Simulation summary

With r2SCAN+U, we obtain for BaCoFeCmO6 in Cm, No. 8 a states at Fermi level with spin-orbit coupling of 0.23 per eV per atom.
Calculations on KPd2Sb2 (potassium palladium antimonide) in C2/m, No. 12 with r2SCAN+rVV10 yield a states at Fermi level with spin-orbit coupling of 0.35 per eV per atom.
With r2SCAN meta-GGA, we obtain for SrPuGe (strontium plutonium germanide) in P4/nmm, No. 129 a states at Fermi level with spin-orbit coupling of 1.06 per eV per atom.
Calculations on intermetallic W4Mn3 in P6/mmm, No. 191 with r2SCAN meta-GGA yield a states at Fermi level with spin-orbit coupling of 0.62 per eV per atom and a cohesive energy with spin-orbit coupling of 5.58 eV/atom.